PBEsol, with HSE06's band energies gives Cd3BeS4 in I-42m a relative contribution of acoustic phonons to the resistivity for conduction electrons, to the nearest 5 per cent of 0.00 %, an electron momentum relaxation time of 41 fs, an electron mobility along the highest-mobility axis (full matrix elements) of 330 cm²/Vs, a thermopower magnitude at an electron density of 10¹⁸ cm⁻³ from the same model of 260 μV/K, a conduction-band density-of-states mass from the HSE06 band structure of 0.21 m_e and a μe ⊥ c (tetragonal, trigonal or hexagonal) of 330 cm²/Vs.